Computed values

According to r²SCAN with HSE06 band edges, a Pb-on-Bi substitution in α-bismuth tetratitanate has a zero phonon line (electron capture at charge 0) of 2.81 eV, a relaxation energy (electron capture at charge 0) of 0.66 eV, a mean phonon energy (electron capture at charge 0) of 58 meV, a classical barrier to nonradiative capture (electron capture at charge 0) of 1.77 eV, an emission peak if radiative (electron capture at charge 0) of 2.16 eV and an emission width at 300 K (electron capture at charge 0) of 0.51 eV.

At the PET-OMat-S (machine-learned potential) level, hexagonal AlCo3Mo2 [P6_3/mmc] shows an elastic Debye temperature of 529.8 K.